First-principles data

formula; space group; system; functional; calculated smallest direct gap [eV]
orthorhombic MgHN; Ama2; -; PBEsol; 2.552
Mo4Te7Se; Cm; -; TPSS; 0.915
monoclinic ScYO₄; Cm; -1% biaxial strain in the (001) plane; DD-r2SCANH; 6.419
tetragonal ScCa₂O₃Cl; P4/nmm; -; M06; 6.292